* NaCaCrCl6 (P-31c): r2SCAN+U+rVV10 electron density-of-states effective mass 12 m_0, effective DOS Nc (T = 300 K) 1.1e+21 per cm³, energy offset of the next same-spin conduction band 0.00 eV, separation between Ec↑ and Ec↓ 1.29 eV, hole effective mass 6.6 m_0, hole density-of-states effective mass 9.0 m_0
* francium lithium copper chloride FrLiCu2Cl4 (I222): r2SCAN+rVV10 hole mass along the b-axis 1.8 m_0, c-axis hole mass mh,c 1.9 m_0, effective hole mass parallel to a 3.2 m_0
* scandium indium nitride Sc2InN (R-3m): r²SCAN ε′(633 nm) 3.4, imaginary permittivity ε″ at 633 nm 13
* Mn-Co-Al compound MnCo3Al4 (P4/mmm): r²SCAN K0 140 GPa
* lithium niobium oxide Li2Nb4O11 (C2/m), mobile electrons: r2SCAN + spin-orbit coupling maximum S²σ/τ at 300 K 8.5 ×10¹⁰ W/(m K² s), maximum S²σ/τ at 600 K 15 ×10¹⁰ W/(m K² s), maximum S²σ/τ at 900 K 19 ×10¹⁰ W/(m K² s)
* Rh4S3OCl4 (P3m1): HSE (remark: doubtful) me* 1.41 m_0
* copper gold germanide Cu3Au2Ge (Cmmm): r²SCAN unscreened Drude plasma frequency ħω_p 5.99 eV, smallest eigenvalue of the unscreened plasma frequency tensor 5.18 eV, lowest volume plasmon energy Ep 12.09 eV, plasmonic quality factor −ε1/ε2 at 633 nm 0.82, solar absorptance αs (opaque) 25 %, visible light transmittance of a 10 nm film 27 %
* cesium plutonium oxide Cs5PuO6 (C2/m): r2SCAN+U average Bader volume per Cs atom 34.3 Å3, average Bader volume per Pu atom 13.3 Å3, average Bader volume per O atom 16.2 Å3
* strontium nickel phosphide SrNi5P2 (C2/m): r²SCAN shear elastic modulus 56 GPa, modulus of elasticity 146 GPa
* iron gallium rhodium oxide FeGaRh2O6 (P-6m2), transition: Néel: HSE06 fit to orders Curie–Weiss temperature ΘCW from a spin-model fit to HSE06 energies of magnetic orders -1591 K
* Sr2RhAg (P21/m): r²SCAN density of states at the Fermi level 0.32 per eV per atom
* magnesium palladium oxide Mg2PdO3 (Immm): GGA-PBEsol (remark: doubtful: a missing or small moment may come from starting with too little spin, or none) N(E) within ~0.4 eV of EF 0.487 states/eV per atom
* 2H-WSe2 (P63/mmc), N on Se's site next to Re on W's site: HSE (remark: the donor level of Re_W is probably too deep) pairing energy for (N_Se–Re_W)^{0} formed from N_Se^{1-} + Re_W^{1+} (positive = bound) 0.33 eV
* tungsten monophosphide (P6_3/mmc): the Boltzmann equation for a metal (r2SCAN, scaled by Ziman's formula, with PBEsol's spin-orbit correction) electrical resistivity due to phonon scattering at 77 K in the Ziman approximation, using r2SCAN with any correction for spin-orbit interaction 3.91 μΩ-cm
* δ-tungsten mononitride, (0001) face, terminated by a half layer of N, with W beneath: r²SCAN WF 5.9 eV; vs expt.: WN (phase not stated): work function = 5 eV (capacitor top electrode material)
* magnesium monoxide, F_O defect: HSE net magnetic moment of the defect with charge +1 0 μ_B
* Ag2SiO5 (P2): r²SCAN ΔHf -1.1 eV per atom
* barium magnesium copper silicide Ba2Mg4Cu6Si3 (R-3m): r²SCAN ρ_calc 4.85 g/cc, energy relative to competing phases 59 meV atom⁻¹, atomisation energy per atom 3.45 eV per atom, density of states at the Fermi energy 0.24 per eV per atom
* lithium uranium neptunium sulfide Li2UNp2S6 (C2/m): r²SCAN μ0M 0.45 T
* Ba-Sr-Zn compound BaSr2Zn (I4/mmm): r²SCAN atomisation energy per atom 1.87 eV per atom, ρ_calc 3.54 g/cc
* cesium yttrium neptunium selenide Cs3Y3NpSe8 (R-3m): r2SCAN+rVV10 Np–Se nearest-neighbor distance 2.84 Å, Y–Se nearest-neighbor distance 2.87 Å, Cs–Se nearest-neighbor distance 3.58 Å
* Ca6N3HI2 (P-3m1): r²SCAN N 2p PDOS per atom integrated over occupied states 4.9, centroid of the occupied N 2p PDOS (E_VBM = 0) -0.45 eV, H 1s PDOS per atom integrated over occupied states 1.6, centroid of the occupied H 1s PDOS (E_VBM = 0) -2.99 eV, I 5p PDOS per atom integrated over occupied states 5.7, centroid of the occupied I 5p PDOS (E_VBM = 0) -2.98 eV
* A15 trichromium silicide, (211) face, nonmagnetic calculation: r²SCAN specific surface energy 3.2 J/m²
* Fe-Co-Ni-Al compound FeCoNiAl (F-43m): r²SCAN lightness (L*) 77, color coordinate a* 7, CIELAB b* -11, chroma in the CIE L*a*b* colour space 13